Compound	Space group	Method	Result
rubidium sodium silver phosphide (RbNaAgP)	P2₁/m	r2SCAN+rVV10 shifted to the HSE06 gap	calculated onset above band gap 0.32 eV; onset of direct absorption at 10 per μm 2.00 eV; efficiency of an ideal solar cell 0.5 μm thick by direct absorption 20.4 %
barium gallium nitride (Ba₃Ga₃N₅)	C2/c	r2SCAN shifted to the HSE06 gap	calculated onset above band gap 0.18 eV; onset of direct absorption at 10 per μm 3.41 eV; direct absorption at 589 nm 0.00 per μm; efficiency of an ideal solar cell 0.5 μm thick by direct absorption 8.1 %